DFT results

BiBr2O2Sc (P4mm) by r2SCAN+rVV10 → cell volume V (Z = 1) 117.8 Å³
KO6Te2Y (Pnma) by BLYP → cell volume V 794.4 Å³, number of atoms in the cell 40
BaHf2O6Sr (Amm2) by DFT (PBEsol) → cell volume V (20 atoms) 280.4 Å³
Al2SeTe (P-3m1) by DFT-LDA → cell volume V (8 atoms) 215.1 Å³
barium chromate(V) (R-3m) by SevenNet-l3i5 (machine-learned potential) → cell volume V (hexagonal axes) 640.5 Å³, number of formula units Z 3, volume per atom 16.42 Å³
BaNbO6SnZr (P4mm) by DFT-LDA → cell volume V (Z = 1) 136.0 Å³, volume per atom 13.60 Å³
zinc cyanamide (I-42d) by r2SCAN meta-GGA → cell volume V 417.6 Å³, number of atoms in the cell 32
SnGe2SeTe2 (P3m1) by DFT (PBEsol) → cell volume V (6 atoms) 157.0 Å³
holmium manganite (Pnma) by r2SCAN meta-GGA → cell volume V (20 atoms) 222.8 Å³
AlInSe3 (R3m) by rev-vdW-DF2 → cell volume V (hexagonal axes) 376.0 Å³, number of atoms in the cell 15
CuSnTi (P6_3mc) by r2SCAN meta-GGA → cell volume V 100.7 Å³, number of formula units Z 2, volume per atom 16.79 Å³
RhNi2Cu2Al5 (Cm) by r2SCAN meta-GGA → cell volume V 272.2 Å³, number of atoms in the cell 20